Calculated properties

When GdYScSbO7 (space group Imma) is calculated with r2SCAN shifted to the HSE06 gap, the refractive index at 589 nm for light polarized along a is 2.00, the refractive index at 589 nm for light polarized along b is 1.99 and the real part of the refractive index for E ∥ c at 589 nm is 1.99.

We ran r2SCAN+rVV10 shifted to the HSE06 gap on C18H12Dy2O14 (space group P-1) and found that its refractive index n at 28° from [010] (λ = 589 nm) is 1.67, its real part of the refractive index at 589 nm with the electric field 24° off the a axis is 1.72 and its refractive index at 589 nm at 42° to the c axis is 1.90.

When RaCeN2 (space group P63/mmc) is calculated with r2SCAN shifted to the HSE06 gap, the real part of the refractive index at 589 nm with the electric field perpendicular to c is 3.83 and the real part of the refractive index for E ∥ c at 589 nm is 4.04.

We ran r2SCAN+U shifted to the HSE06 gap on KCr(SO4)2 (space group P-3) and found that its real part of the refractive index at 589 nm with the electric field perpendicular to c is 1.67 and its real part of the refractive index for E ∥ c at 589 nm is 1.68.

When MgP2 (space group P43212) is calculated with r2SCAN shifted to the HSE06 gap, the real part of the refractive index at 589 nm with the electric field perpendicular to c is 2.97 and the real part of the refractive index for E ∥ c at 589 nm is 2.77.

When Rb3Y2ScTe6 (space group C2/m) is calculated with r2SCAN+rVV10 shifted to the HSE06 gap, the refractive index at 589 nm normal to the ab plane is 2.56, the refractive index at 589 nm for light polarized along b is 2.85 and the refractive index at 589 nm for light polarized along a is 2.85.

When ZnNiMnO4 (space group P4122) is calculated with r2SCAN+U shifted to the HSE06 gap, the real part of the refractive index at 589 nm with the electric field perpendicular to c is 2.46 and the real part of the refractive index for E ∥ c at 589 nm is 2.41.

We ran r2SCAN shifted to the HSE06 gap on PuTiF7 (space group P21) and found that its refractive index (589 nm, nearly ⊥ ab plane) is 1.83, its refractive index at 589 nm for light polarized along b is 2.03 and its real part of the refractive index at 589 nm with the electric field 5° off the a axis is 2.08.

We ran r2SCAN shifted to the HSE06 gap on Na5ReO6 (space group C2/m) and found that its refractive index at 589 nm for light polarized along b is 2.08, its real part of the refractive index at 589 nm with the electric field 52° off the a axis is 2.08 and its refractive index at 589 nm at 32° to the c axis is 2.11.

When CsTlGeI4 (space group I4mm) is calculated with r2SCAN+rVV10 shifted to the HSE06 gap, the real part of the refractive index at 589 nm with the electric field perpendicular to c is 3.04 and the real part of the refractive index for E ∥ c at 589 nm is 2.55.

When TaO2At (space group Cmcm) is calculated with r2SCAN shifted to the HSE06 gap with spin–orbit coupling, the refractive index at 589 nm for light polarized along a is 2.78, the refractive index at 589 nm for light polarized along b is 2.88 and the real part of the refractive index for E ∥ c at 589 nm is 2.66.

We ran r2SCAN shifted to the HSE06 gap on Na2Al2O(BO3)2 (space group Cc) and found that its refractive index (589 nm, nearly ⊥ ab plane) is 1.51, its refractive index at 589 nm for light polarized along b is 1.56 and its real part of the refractive index at 589 nm with the electric field 3° off the a axis is 1.57.